- a-Si₂₉Te₃₁Se₄₀ (at.%): r²SCAN+rVV10 (remark: a learned potential made the glass) ⟨Z*⟩ of Se -1.25 e, ⟨Z*⟩ of Si 2.11 e, ⟨Z*⟩ of Te -0.38 e
- a-Si₀.₇₂Ca₀.₁₇B₀.₁₁O₀.₅₆₂N₀.₈₀₉: r²SCAN+rVV10 (remark: a learned potential made the glass) ⟨Z*⟩ of B 1.94 e, ⟨Z*⟩ of Ca 2.44 e, ⟨Z*⟩ of N -2.24 e, ⟨Z*⟩ of O -1.92 e, ⟨Z*⟩ of Si 3.15 e
- a-(La₂O₃)₀.₄₄₄(TiO₂)₀.₄₂₁(Al₂O₃)₀.₀₆(HfO₂)₀.₀₇₅: r²SCAN+rVV10 (remark: a learned potential made the glass) ⟨Z*⟩ of Al 2.76 e, ⟨Z*⟩ of Hf 4.82 e, ⟨Z*⟩ of La 4.21 e, ⟨Z*⟩ of O -2.52 e, ⟨Z*⟩ of Ti 4.40 e
- a-Mg₀.₃₅Si₀.₃B₀.₂₇Al₀.₀₈O₁.₀₇₃N₀.₂₆₈: r²SCAN+rVV10 (remark: a learned potential made the glass) ⟨Z*⟩ of Al 2.67 e, ⟨Z*⟩ of B 2.02 e, ⟨Z*⟩ of Mg 2.04 e, ⟨Z*⟩ of N -2.03 e, ⟨Z*⟩ of O -1.73 e, ⟨Z*⟩ of Si 3.06 e
- a-(SiO₂)₀.₇₇₂(CaO)₀.₁₆₉(Al₂O₃)₀.₀₅₈: r²SCAN+rVV10 (remark: a learned potential made the glass) ⟨Z*⟩ of Al 2.64 e, ⟨Z*⟩ of Ca 2.33 e, ⟨Z*⟩ of O -1.66 e, ⟨Z*⟩ of Si 3.15 e
- amorphous Ti58Ta42 oxide: r²SCAN+rVV10 (remark: a learned potential made the glass) ⟨Z*⟩ of O -2.61 e, ⟨Z*⟩ of Ta 6.51 e, ⟨Z*⟩ of Ti 5.18 e
- amorphous Si59Al24Ba17 oxide: r²SCAN+rVV10 (remark: a learned potential made the glass) ⟨Z*⟩ of Al 2.68 e, ⟨Z*⟩ of Ba 2.61 e, ⟨Z*⟩ of O -1.71 e, ⟨Z*⟩ of Si 3.11 e
- amorphous Si89Zr11 oxynitride with 76% N: r²SCAN+rVV10 (remark: a learned potential made the glass) ⟨Z*⟩ of N -2.47 e, ⟨Z*⟩ of O -2.09 e, ⟨Z*⟩ of Si 3.33 e, ⟨Z*⟩ of Zr 4.43 e
- a-Ge₁₄Si₃₆S₅₀ (at.%): r²SCAN+rVV10 (remark: a learned potential made the glass) ⟨Z*⟩ of Ge 0.90 e, ⟨Z*⟩ of S -1.53 e, ⟨Z*⟩ of Si 1.82 e
- a-(In₂O₃)₀.₅₂₈(SnO₂)₀.₂₈₃(ZnO)₀.₁₄₂(Al₂O₃)₀.₀₄₇: r²SCAN+rVV10 (remark: a learned potential made the glass) ⟨Z*⟩ of Al 2.83 e, ⟨Z*⟩ of In 3.28 e, ⟨Z*⟩ of O -2.13 e, ⟨Z*⟩ of Sn 4.00 e, ⟨Z*⟩ of Zn 2.17 e
- amorphous Zn53Sn30Si17 oxide: r²SCAN+rVV10 (remark: a learned potential made the glass) ⟨Z*⟩ of O -1.96 e, ⟨Z*⟩ of Si 3.29 e, ⟨Z*⟩ of Sn 3.94 e, ⟨Z*⟩ of Zn 2.16 e
- amorphous Ta50Ti30La20 oxide: r²SCAN+rVV10 (remark: a learned potential made the glass) ⟨Z*⟩ of La 4.54 e, ⟨Z*⟩ of O -2.54 e, ⟨Z*⟩ of Ta 6.18 e, ⟨Z*⟩ of Ti 4.86 e
- a-N₃₈Si₃₂H₃₀ (2.261 g/cc): r²SCAN+rVV10 (remark: a learned potential made the glass) ⟨Z*⟩ of H -0.17 e, ⟨Z*⟩ of N -2.25 e, ⟨Z*⟩ of Si 2.84 e
- a-Al₀.₆₇La₀.₃₃O₀.₇₈₂N₀.₄₇₉: r²SCAN+rVV10 (remark: a learned potential made the glass) ⟨Z*⟩ of Al 2.57 e, ⟨Z*⟩ of La 3.98 e, ⟨Z*⟩ of N -2.60 e, ⟨Z*⟩ of O -2.30 e
- a-(Al₂O₃)₀.₇₂₂(Ta₂O₅)₀.₁₃(ZrO₂)₀.₁₄₈: r²SCAN+rVV10 (remark: a learned potential made the glass) ⟨Z*⟩ of Al 2.90 e, ⟨Z*⟩ of O -2.02 e, ⟨Z*⟩ of Ta 5.29 e, ⟨Z*⟩ of Zr 4.74 e
- a-(SiO₂)₀.₆₃(GeO₂)₀.₂₅(ZrO₂)₀.₁₂: r²SCAN+rVV10 (remark: a learned potential made the glass; the cells have voids) ⟨Z*⟩ of Ge 3.30 e, ⟨Z*⟩ of O -1.72 e, ⟨Z*⟩ of Si 3.32 e, ⟨Z*⟩ of Zr 4.31 e
- a-(SnO₂)₀.₇₂₆(In₂O₃)₀.₁₂₇(Ga₂O₃)₀.₀₈₉(Al₂O₃)₀.₀₅₇: r²SCAN+rVV10 (remark: a learned potential made the glass) ⟨Z*⟩ of Al 3.00 e, ⟨Z*⟩ of Ga 3.07 e, ⟨Z*⟩ of In 3.35 e, ⟨Z*⟩ of O -2.06 e, ⟨Z*⟩ of Sn 4.06 e
- a-(PbO)₀.₅₇₅(Ga₂O₃)₀.₂₅(TeO₂)₀.₁₇₅: r²SCAN+rVV10 (remark: a learned potential made the glass) ⟨Z*⟩ of Ga 2.91 e, ⟨Z*⟩ of O -2.21 e, ⟨Z*⟩ of Pb 2.85 e, ⟨Z*⟩ of Te 3.59 e
- a-(SiO₂)₀.₆₉₄(Al₂O₃)₀.₁₇₆(ZrO₂)₀.₁₂₉: r²SCAN+rVV10 (remark: a learned potential made the glass; the cells have voids) ⟨Z*⟩ of Al 2.73 e, ⟨Z*⟩ of O -1.73 e, ⟨Z*⟩ of Si 3.23 e, ⟨Z*⟩ of Zr 4.26 e
- amorphous C50Si50 at 2.539 g/cm³: r²SCAN+rVV10 (remark: a learned potential made the glass; the glass is under strong stress) ⟨Z*⟩ of C -2.66 e, ⟨Z*⟩ of Si 2.66 e
- a-Si₀.₄Al₀.₃₁Hf₀.₂₉O₁.₅₈₁N₀.₁₇₆: r²SCAN+rVV10 (remark: a learned potential made the glass) ⟨Z*⟩ of Al 2.86 e, ⟨Z*⟩ of Hf 4.45 e, ⟨Z*⟩ of N -2.37 e, ⟨Z*⟩ of O -1.96 e, ⟨Z*⟩ of Si 3.35 e
- a-Ge₂₈As₂₆Sb₁₅Se₃₁ (at.%): r²SCAN+rVV10 (remark: a learned potential made the glass) ⟨Z*⟩ of As -0.52 e, ⟨Z*⟩ of Ge 1.82 e, ⟨Z*⟩ of Sb 1.72 e, ⟨Z*⟩ of Se -2.09 e
- a-Ge₁₁As₃₀Te₄₃S₁₆ (at.%): r²SCAN+rVV10 (remark: a learned potential made the glass) ⟨Z*⟩ of As 0.82 e, ⟨Z*⟩ of Ge 2.44 e, ⟨Z*⟩ of S -1.84 e, ⟨Z*⟩ of Te -0.51 e
- a-(La₂O₃)₀.₇₂(Al₂O₃)₀.₂₈: r²SCAN+rVV10 (remark: a learned potential made the glass) ⟨Z*⟩ of Al 2.64 e, ⟨Z*⟩ of La 4.00 e, ⟨Z*⟩ of O -2.42 e
- a-(MgO)₀.₅(ZrO₂)₀.₅: r²SCAN+rVV10 (remark: a learned potential made the glass) ⟨Z*⟩ of Mg 2.10 e, ⟨Z*⟩ of O -2.32 e, ⟨Z*⟩ of Zr 4.85 e
- a-(La₂O₃)₀.₄(Ta₂O₅)₀.₃₅(Al₂O₃)₀.₂₅: r²SCAN+rVV10 (remark: a learned potential made the glass) ⟨Z*⟩ of Al 2.95 e, ⟨Z*⟩ of La 4.25 e, ⟨Z*⟩ of O -2.36 e, ⟨Z*⟩ of Ta 5.55 e
- a-(SiO₂)₀.₅₁(GeO₂)₀.₂₅(SrO)₀.₂₄: r²SCAN+rVV10 (remark: a learned potential made the glass) ⟨Z*⟩ of Ge 3.24 e, ⟨Z*⟩ of O -1.71 e, ⟨Z*⟩ of Si 3.16 e, ⟨Z*⟩ of Sr 2.42 e
- a-Si₀.₉₃Al₀.₀₇O₀.₈₂₄N₀.₇₆₁: r²SCAN+rVV10 (remark: a learned potential made the glass) ⟨Z*⟩ of Al 2.75 e, ⟨Z*⟩ of N -2.18 e, ⟨Z*⟩ of O -1.84 e, ⟨Z*⟩ of Si 3.21 e
- a-(SiO₂)₀.₈₈₉(P₂O₅)₀.₁₁₁: r²SCAN+rVV10 (remark: a learned potential made the glass) ⟨Z*⟩ of O -1.56 e, ⟨Z*⟩ of P 3.38 e, ⟨Z*⟩ of Si 3.25 e
- amorphous Al70Ta24Ti6 oxide: r²SCAN+rVV10 (remark: a learned potential made the glass) ⟨Z*⟩ of Al 3.00 e, ⟨Z*⟩ of O -2.05 e, ⟨Z*⟩ of Ta 5.30 e, ⟨Z*⟩ of Ti 4.16 e
- amorphous Ge34Sb12Te54: r²SCAN+rVV10 (remark: a learned potential made the glass) ⟨Z*⟩ of Ge 2.04 e, ⟨Z*⟩ of Sb 2.86 e, ⟨Z*⟩ of Te -2.05 e
- amorphous Hf76Y18La6 oxide: r²SCAN+rVV10 (remark: a learned potential made the glass) ⟨Z*⟩ of Hf 4.96 e, ⟨Z*⟩ of La 4.32 e, ⟨Z*⟩ of O -2.52 e, ⟨Z*⟩ of Y 3.94 e